Calculated properties

When Y4MgS7 (#8) is calculated with r2SCAN, the electric field gradient Vzz at Mg is -0.51 ×10²¹ V/m², the ηQ(Mg) is 0.29, the magnitude of CQ(Mg) is 2.46 MHz and the highest ν_NQR(Mg) is 0.727 MHz.
When Sc2Mg3Zr (#123) is calculated with r2SCAN, the electric field gradient Vzz at Sc is -0.71 ×10²¹ V/m², the ηQ(Sc) is 0.00, the magnitude of CQ(Sc) is 3.77 MHz, the highest ν_NQR(Sc) is 0.808 MHz, the electric field gradient Vzz at Zr is 1.94 ×10²¹ V/m² and the ηQ(Zr) is 0.00.
We ran r2SCAN on SrAgAlGe2 (I-4m2) and found that its electric field gradient Vzz at Sr is 1.28 ×10²¹ V/m², its ηQ(Sr) is 0.00, its magnitude of CQ(Sr) is 9.41 MHz, its highest ν_NQR(Sr) is 1.57 MHz, its electric field gradient Vzz at Ag is -2.82 ×10²¹ V/m² and its ηQ(Ag) is 0.00.
When NiIr (#51) is calculated with r2SCAN, the electric field gradient Vzz at Ni is -0.80 ×10²¹ V/m², the magnitude of CQ(Ni) is 3.15 MHz and the highest ν_NQR(Ni) is 1.58 MHz.
We ran r2SCAN on Fe2CoPd5 (#55) and found that its electric field gradient Vzz at Fe is -0.37 ×10²¹ V/m², its ηQ(Fe) is 0.63, its electric field gradient Vzz at Co is -1.22 ×10²¹ V/m², its ηQ(Co) is 0.77, its magnitude of CQ(Co) is 12.4 MHz and its highest ν_NQR(Co) is 2.49 MHz.
We ran r2SCAN+rVV10 on RbNa2GaP2 (#72) and found that its electric field gradient Vzz at Rb is -9.68 ×10²¹ V/m², its ηQ(Rb) is 0.10, its magnitude of CQ(Rb) is 31.2 MHz, its highest ν_NQR(Rb) is 15.6 MHz, its electric field gradient Vzz at Na is -1.97 ×10²¹ V/m² and its ηQ(Na) is 0.13.
We ran r2SCAN+rVV10 on Sn2TeSe (#26) and found that its electric field gradient Vzz at Te is -9.60 ×10²¹ V/m², its ηQ(Te) is 0.68, its electric field gradient Vzz at Se is -9.22 ×10²¹ V/m² and its ηQ(Se) is 0.22.
When Ca2Pt7GaSi3 (#119) is calculated with r2SCAN, the electric field gradient Vzz at Ca is 0.78 ×10²¹ V/m², the ηQ(Ca) is 0.73, the magnitude of CQ(Ca) is 0.771 MHz, the highest ν_NQR(Ca) is 0.156 MHz, the electric field gradient Vzz at Ga is 0.85 ×10²¹ V/m² and the ηQ(Ga) is 0.00.
We ran r2SCAN on Hf3CoN (Cmcm) and found that its electric field gradient Vzz at Co is 7.03 ×10²¹ V/m², its ηQ(Co) is 0.87, its magnitude of CQ(Co) is 71.4 MHz, its highest ν_NQR(Co) is 14.1 MHz, its electric field gradient Vzz at N is -0.53 ×10²¹ V/m² and its ηQ(N) is 0.53.
When BaCaF4 (#141) is calculated with r2SCAN, the electric field gradient Vzz at Ba is 6.49 ×10²¹ V/m², the ηQ(Ba) is 0.00, the magnitude of CQ(Ba) is 37.1 MHz, the highest ν_NQR(Ba) is 18.5 MHz, the electric field gradient Vzz at Ca is -0.43 ×10²¹ V/m² and the ηQ(Ca) is 0.00.
When Ca2Cr(PO4)2·2H2O (#2) is calculated with r2SCAN+U, the electric field gradient Vzz at Ca is -1.69 ×10²¹ V/m², the ηQ(Ca) is 0.88, the magnitude of CQ(Ca) is 1.66 MHz, the highest ν_NQR(Ca) is 0.327 MHz, the electric field gradient Vzz at Cr is -4.11 ×10²¹ V/m² and the ηQ(Cr) is 0.16.
When Pt2Bi (#12) is calculated with r2SCAN, the electric field gradient Vzz at Bi is 24.3 ×10²¹ V/m², the ηQ(Bi) is 0.34, the magnitude of CQ(Bi) is 248 MHz and the highest ν_NQR(Bi) is 41.0 MHz.
When Sr4Pd5ZnP6 (#71) is calculated with r2SCAN, the electric field gradient Vzz at Zn is 3.69 ×10²¹ V/m², the ηQ(Zn) is 0.01, the magnitude of CQ(Zn) is 10.9 MHz and the highest ν_NQR(Zn) is 3.26 MHz.
We ran r2SCAN on Fe4Rh2Pd3 (#164) and found that its electric field gradient Vzz at Rh is -2.20 ×10²¹ V/m² and its ηQ(Rh) is 0.02.
We ran r2SCAN on RhPd3Ge2 (#26) and found that its electric field gradient Vzz at Rh is 1.72 ×10²¹ V/m² and its ηQ(Rh) is 0.87.
When SnB4S7 (#31) is calculated with r2SCAN, the electric field gradient Vzz at Sn is -9.63 ×10²¹ V/m² and the ηQ(Sn) is 0.28.
When ZnTaNbO6 (#18) is calculated with r2SCAN, the electric field gradient Vzz at Ta is 17.0 ×10²¹ V/m², the ηQ(Ta) is 0.45, the magnitude of CQ(Ta) is 1299 MHz, the highest ν_NQR(Ta) is 273 MHz, the electric field gradient Vzz at Nb is 7.39 ×10²¹ V/m² and the ηQ(Nb) is 0.31.
When Ba4Sn2Bi5 (P2/m) is calculated with r2SCAN+rVV10, the electric field gradient Vzz at Sn is -17.4 ×10²¹ V/m² and the ηQ(Sn) is 0.44.
We ran r2SCAN+rVV10 on Y8Sn3SbTe4 (#166) and found that its electric field gradient Vzz at Sn is 1.15 ×10²¹ V/m², its ηQ(Sn) is 0.28, its electric field gradient Vzz at Sb is 2.16 ×10²¹ V/m², its ηQ(Sb) is 0.00, its magnitude of CQ(Sb) is 28.3 MHz and its highest ν_NQR(Sb) is 8.49 MHz.
When Li3BiO4 (#136) is calculated with r2SCAN, the electric field gradient Vzz at Bi is 27.8 ×10²¹ V/m², the ηQ(Bi) is 0.19, the magnitude of CQ(Bi) is 284 MHz and the highest ν_NQR(Bi) is 47.2 MHz.
We ran r2SCAN on Ag3Sn2Si3P6 (#217) and found that its electric field gradient Vzz at P is 3.10 ×10²¹ V/m² and its ηQ(P) is 0.82.
We ran r2SCAN on Ca2NiSi (#38) and found that its electric field gradient Vzz at Ni is -6.01 ×10²¹ V/m², its ηQ(Ni) is 0.31, its magnitude of CQ(Ni) is 23.5 MHz, its highest ν_NQR(Ni) is 12.0 MHz, its electric field gradient Vzz at Si is -4.64 ×10²¹ V/m² and its ηQ(Si) is 0.06.
We ran r2SCAN on Sr2Pt7GaP3 (I-4m2) and found that its electric field gradient Vzz at Sr is 1.79 ×10²¹ V/m², its ηQ(Sr) is 0.82, its magnitude of CQ(Sr) is 13.2 MHz, its highest ν_NQR(Sr) is 2.08 MHz, its electric field gradient Vzz at Ga is -0.52 ×10²¹ V/m² and its ηQ(Ga) is 0.00.
We ran r2SCAN+U on Li2VBr2Cl2 (#65) and found that its electric field gradient Vzz at Li is 0.008 ×10²¹ V/m², its ηQ(Li) is 0.06, its magnitude of CQ(Li) is 0.0077 MHz, its highest ν_NQR(Li) is 0.0038 MHz, its electric field gradient Vzz at V is -0.31 ×10²¹ V/m² and its ηQ(V) is 0.83.
We ran r2SCAN on YMg11Rh (#12) and found that its electric field gradient Vzz at Y is -1.72 ×10²¹ V/m², its ηQ(Y) is 0.45, its electric field gradient Vzz at Rh is -1.36 ×10²¹ V/m² and its ηQ(Rh) is 0.33.
We ran r2SCAN on Ca2Pt6GeP (#59) and found that its electric field gradient Vzz at Ca is 0.70 ×10²¹ V/m², its ηQ(Ca) is 0.45, its magnitude of CQ(Ca) is 0.690 MHz, its highest ν_NQR(Ca) is 0.145 MHz, its electric field gradient Vzz at Ge is -6.72 ×10²¹ V/m² and its ηQ(Ge) is 0.35.
We ran r2SCAN on YGaSi (#109) and found that its electric field gradient Vzz at Y is -0.47 ×10²¹ V/m², its ηQ(Y) is 0.80, its electric field gradient Vzz at Ga is -1.06 ×10²¹ V/m², its ηQ(Ga) is 0.87, its magnitude of CQ(Ga) is 4.39 MHz and its highest ν_NQR(Ga) is 2.45 MHz.
We ran r2SCAN+rVV10 on HgSn2As2 (R-3m) and found that its electric field gradient Vzz at Sn is 2.10 ×10²¹ V/m², its ηQ(Sn) is 0.00, its electric field gradient Vzz at As is 5.92 ×10²¹ V/m², its ηQ(As) is 0.00, its magnitude of CQ(As) is 44.5 MHz and its highest ν_NQR(As) is 22.3 MHz.
We ran r2SCAN on Sc2Co3Ir (#166) and found that its electric field gradient Vzz at Sc is 1.00 ×10²¹ V/m², its ηQ(Sc) is 0.00, its magnitude of CQ(Sc) is 5.30 MHz, its highest ν_NQR(Sc) is 1.14 MHz, its electric field gradient Vzz at Co is -4.13 ×10²¹ V/m² and its ηQ(Co) is 0.87.
We ran r2SCAN+U on Li4ScUO6 (#5) and found that its electric field gradient Vzz at Sc is 1.14 ×10²¹ V/m², its ηQ(Sc) is 0.39, its magnitude of CQ(Sc) is 6.06 MHz and its highest ν_NQR(Sc) is 1.28 MHz.
We ran r2SCAN on Sr2Pt2Ge (Fdd2) and found that its electric field gradient Vzz at Sr is -7.86 ×10²¹ V/m², its ηQ(Sr) is 0.99, its magnitude of CQ(Sr) is 57.9 MHz, its highest ν_NQR(Sr) is 8.84 MHz and its electric field gradient Vzz at Ge is -3.93 ×10²¹ V/m².
We ran r2SCAN+rVV10 on Rb2PbMgCl6 (Fm-3m) and found that its electric field gradient Vzz at Rb is 0.00 ×10²¹ V/m², its electric field gradient Vzz at Pb is 0.00 ×10²¹ V/m², its electric field gradient Vzz at Mg is 0.00 ×10²¹ V/m², its electric field gradient Vzz at Cl is 7.35 ×10²¹ V/m², its ηQ(Cl) is 0.00 and its magnitude of CQ(Cl) is 14.5 MHz.